Calculated properties

1. (0001)-oriented Zr2Hf2CsN5 surface in R-3m: r²SCAN surface formation energy 1.19 J/m²
2. (310)-oriented InRu4Sc3 surface in Im-3m: r²SCAN surface formation energy 1.96 J/m²
3. (0001)-oriented MgZn2-type Au2K surface: r²SCAN surface formation energy 0.40 J/m²
4. ThSe in P4/nmm, (001) surface: r²SCAN surface formation energy 0.62 J/m²
5. (110)-oriented CaAs2O6 surface in C2/c: r²SCAN surface formation energy 0.51 J/m²
6. (10-11)-oriented hcp Zr surface, terminated by Zr over Zr: r²SCAN surface formation energy 1.73 J/m²; vs observed: Zr (α (hcp), P63/mmc): mean surface energy 1.9 J/m²
7. AgSnSb in F-43m, (110) surface, 7.1 Å film: PBEsol surface formation energy 0.53 J/m²
8. Re3Co in Pm-3n, (310) surface, no spin: PBEsol surface formation energy 3.54 J/m²
9. (001)-oriented BeB6C surface in C2/m: r²SCAN surface formation energy 2.47 J/m²
10. (110)-oriented fluorite-type SrCl2 surface: r2SCAN+rVV10 surface formation energy 0.39 J/m²
11. (001)-oriented Al2CuO4 surface in I41/amd: r²SCAN (remark: may be polar) surface formation energy 1.46 J/m²
12. (20-1)-oriented V2CoSe4 surface in C2/m, terminated by Se over VSe: r²SCAN surface formation energy 0.36 J/m²
13. (10-12)-oriented Fe3TiSi2 surface in P-3m1, no spin: r²SCAN surface formation energy 2.65 J/m²
14. (11-20)-oriented PtLaSbO6 surface in P312, 5.3 Å film: r²SCAN surface formation energy 1.43 J/m²
15. (010)-oriented Ag5SbS4 surface in Cc: r2SCAN+rVV10 surface formation energy 0.52 J/m²
16. Sc4PtNi3 in R-3m, (11-20) surface, 8.9 Å film: MACE-MPA-0 (machine-learned potential) surface formation energy 1.10 J/m²
17. (103)-oriented YbHCl surface in P4/nmm, terminated by YbCl over H: r²SCAN surface formation energy 0.50 J/m²
18. (010)-oriented Zr5CN4 surface in Immm, 6.9 Å film: HSE06 (remark: doubtful: it includes the strain energy of another functional's geometry) surface formation energy 1.55 J/m²
19. (213)-oriented RhCaGe3 surface in I4mm: r²SCAN surface formation energy 0.98 J/m²
20. Ag2CdGeSe3Te in Cm, (010) surface, 16.8 Å film: HSE06 surface formation energy 0.28 J/m²
21. (100)-oriented In2Ag3Au2 surface in C2/m, 9.6 Å film: HSE06 (remark: doubtful: it includes the strain energy of another functional's geometry) surface formation energy 0.76 J/m²
22. (10-10)-oriented AlGe2Si2As surface in P3m1: r²SCAN (remark: may be polar) surface formation energy 1.31 J/m²
23. (11-20)-oriented InSe surface in R-3: r2SCAN+rVV10 surface formation energy 0.36 J/m²
24. LiGeBO4 in I-4, (103) surface: r²SCAN (remark: may be polar) surface formation energy 1.66 J/m²
25. BaAu in Pnma, (101) surface, ending in Ba over BaAu: r²SCAN surface formation energy 0.50 J/m²
26. (001)-oriented TaLuBa2S6 surface in P21/c: r²SCAN (remark: may be polar) surface formation energy 0.58 J/m²
27. (001)-oriented IrCoCa2O6 surface in P21/c, terminated by half a layer of Ca2O2 over 2 O, CoIr, 2 O, Ca2O2 and 2 O: r2SCAN+U surface formation energy 1.44 J/m²
28. Ti4CoAg in P4/mmm, (101) surface, 11.3 Å film: PBEsol surface formation energy 2.24 J/m²
29. γ-CuI in F-43m, (110) surface: r2SCAN+rVV10 surface formation energy 0.27 J/m²
30. (10-1)-oriented PbBa2SbO6 surface in C2/m: r²SCAN surface formation energy 0.54 J/m²
31. (11-20)-oriented TlAcSe2 surface in R-3m, 4.5 Å film: PET-MAD-S 1.6 (machine-learned potential) surface formation energy 0.51 J/m²
32. (103)-oriented ScCuSe2 surface in I-42d: r2SCAN+rVV10 (remark: perhaps lowered by a distortion) surface formation energy 0.55 J/m²